Calculated properties

formula  symmetry  case  functional  result  experiment
Sn$_{2}$GaNb$_{4}$Ti  #140  -  r2SCAN meta-GGA  computed band gap 0.00 eV  -
In$_{2}$Ni$_{7}$Si$_{8}$O$_{26}$  #1  compare: mixture  PBEsol against the same mixture  energy in PBEsol above the mixture of its competing phases 57 meV per atom  -
La$_{2}$PO$_{2}$  #2  -  evGW0 from PBE  least direct gap by evGW0 1.69 eV  -
Ti$_{4}$Li$_{2}$N$_{5}$  #12  -  r2SCAN meta-GGA  computed band gap 0.00 eV  -
CaHSeI  #46  -  r²SCAN+rVV10  density 3.56 g/cm³; cohesive energy 3.42 eV/atom  -
Mo$_{3}$S$_{4}$  #8  -  r2SCAN meta-GGA  formation energy -0.70 eV/atom  -
FeReB  #62  -  r2SCAN meta-GGA  computed band gap 0.00 eV  -
ε-HfH$_{2}$  #139  -  DFT (PBEsol)  density of states within about 0.2 eV of the Fermi level 0.165 states/eV per atom; shear modulus (Hill average) 39.76 GPa; Young's modulus (Hill average) 110.0 GPa; elastic constant C11 263.6 GPa; elastic constant C12 108.5 GPa; elastic constant C13 125.2 GPa  -
Re$_{3}$InTe$_{4}$Br$_{2}$  #12  -  HSE06 hybrid DFT  computed band gap 1.40 eV  -
ScBi$_{3}$O$_{3}$F$_{6}$  #148  -  r2SCAN meta-GGA  formation energy -2.60 eV/atom  -
CsCa2Br5  I4/mcm  gap: HSE06  the Bethe-Salpeter equation (on r²SCAN's bands, from HSE06's gap)  photon energy of the first bright exciton (counted from HSE06's gap) 4.69 eV  -
RhNiCr  #99  -  r2SCAN meta-GGA  density 9.45 g/cm³; energy above competing phases 71 meV/atom; cohesive energy 4.56 eV/atom; states at Fermi level 1.29 per eV per atom  -
Pb$_{2}$Ge$_{5}$O$_{12}$  #148  -  r²SCAN+rVV10  volume 14.5 Å³/atom  -
Hg$_{5}$K$_{2}$Se$_{6}$  #1  -  r²SCAN+rVV10  magnetic moment 0.00 μB/atom  -
CoCl$_{2}$  #58  -  r²SCAN+rVV10  largest altermagnetic splitting 0.46 eV; mean altermagnetic splitting 0.054 eV; lead of the best altermagnetic order over the best other 5.3 meV per magnetic atom  -
MgAl2Se4  R-3m  -  HSE06+D3  formation energy -1.10 eV/atom  -
ordered Sn$_{0.25}$Ge$_{0.5}$Si$_{0.25}$O$_{2}$  #47  -  rigid-ion Morse (force field)  shear modulus (Hill average) 141.9 GPa; Young's modulus (Hill average) 362.5 GPa  -
TiMg$_{4}$Si$_{3}$O$_{12}$  #1  -  HSE06 hybrid DFT  computed band gap 6.25 eV  -
NbNa$_{2}$O$_{2}$N  #36  -  r²SCAN+rVV10  density 3.62 g/cm³; energy above competing phases 35 meV/atom; cohesive energy 5.21 eV/atom  -
FeBaO$_{2}$F  #28  -  r2SCAN meta-GGA  volume 13.3 Å³/atom  -
AlNiCe  #189  -  DFT (PBE)  density 6.71 g/cm³; energy above competing phases -69 meV/atom; cohesive energy 4.75 eV/atom; states at Fermi level 0.82 per eV per atom  -
MgF2  Fd-3m  -  r²SCAN+U  density 1.30 g/cm³  MgF2 (P42/mnm): density = 3.18 g/cm³ (Irtran 1)
rucklidgeite (Bi$_{2}$PbTe$_{4}$)  -  2D slab, 1L  DFT-LDA  cleavage energy 0.30 J/m2  -
HfSiTe$_{4}$  #36  -  r²SCAN+rVV10  computed Kane energy of the transition across the least direct gap 0.05 eV; computed height of the onset of absorption above the band gap 0.45 eV  -